First-principles data

At the r²SCAN level, CoAgAl2 (Fm-3m) shows a cell volume per atom of 14 Å^3/atom.
At the LAK level, Na2O (Fm-3m) (-3% uniaxial strain along [001], other dimensions held) shows an electron effective mass of 0.37 m0.
According to HSE06, Hg6I5Cl (P3m1) has a computed minimum direct band gap of 1.54 eV.
At the r²SCAN level, IrZnGa (Fdd2) shows a decomposition energy (negative if stable) of 11 meV/atom and a density of states at the Fermi level of 0.09 per eV per atom.
According to HSE06, LuCuSe2 (P3m1) has a computed minimum direct band gap of 2.42 eV.
At the r²SCANh level, YGa15N16 (P3m1) (no spin) shows a calculated density of 6.04 g/cc.
At the PBEsol level, BaAlBO4 (R3) shows a calculated density of 4.25 g/cc.
At the PBE level, Tl2BaSiS4 (I-42m) shows a computed energy gap of 1.6 eV.
According to r²SCAN, LuPdAl (P-62m) has a hyperbolic bandwidth of 0.00 eV, a CIELAB chroma C*ab of 2, a lightness index L* of 75, an a* (CIE 1976 L*a*b*) of 2, a CIELAB b* of 2 and a minimum plasma energy over polarizations of 3.99 eV.
At the PBE0 level, SnSi3 (P3m1) shows a computed energy gap of 1.3 eV.
According to r²SCAN+rVV10, Ni2Ta7C4S6 (R-3m) has a calculated density of 10.07 g/cc, a decomposition energy (negative if stable) of 42 meV/atom, a cohesive energy of 7.08 eV/atom and a density of states at the Fermi level of 0.31 per eV per atom.
According to PBE, Zr2WFe3 (P6_3/mmc) has a calculated density of 9.64 g/cc, a decomposition energy (negative if stable) of 50 meV/atom, a cohesive energy of 6.13 eV/atom and a density of states at the Fermi level of 0.99 per eV per atom.
At the r²SCAN+U level, Ni2MnO4 (Imma) shows a calculated density of 5.53 g/cc and a decomposition energy (negative if stable) of 58 meV/atom.
At the PBE level, antifluorite Rb2S (Fm-3m) shows a static relative permittivity of 7.
According to PBEsol, NaBiSe2 (R-3m) has an electron effective mass of 0.16 m0.
At the HSE06 level, AuPO4 (C2/c) shows a computed minimum direct band gap of 3.53 eV.
According to r²SCAN+rVV10, Na2LiSbSe3 (P2_13) has a calculated density of 4.02 g/cc and a cohesive energy of 3.09 eV/atom.
According to r²SCAN, Po3TeO9 (R-3) has an electronic dielectric constant of 5.50.
According to PBE, the (100) surface of Y2Hf2HO (P-4m2) has a surface energy per unit area of 0.9 J m⁻².
At the r²SCAN level, VMn2Co3As3 (Amm2) shows a calculated density of 7.83 g/cc, a decomposition energy (negative if stable) of 49 meV/atom, a cohesive energy of 4.09 eV/atom and a density of states at the Fermi level of 0.42 per eV per atom.
At the PBE level, ThCoSi (Cmcm) shows an enthalpy of formation of -0.7 eV/atom.
At the r²SCAN level, Ca3PbS4 (R-3m) shows an electron effective mass of 0.65 m0.
According to r²SCAN, Y5Rh9Al2B2 (R-3m) has a shear modulus G of 63 GPa and a Young's modulus of 167 GPa.
According to PBEsol, SrSnGe2 (P4/mmm) has a cell volume per atom of 23 Å^3/atom.